According to LDA, rock-salt ScN (Fm-3m) has a unit cell volume of 87.04 Å³ and a number of formula units Z of 4.
At the GGA-PBE level, CrPt6Ge (I-42m) shows a conventional cell volume (Z = 2) of 245.4 Å³.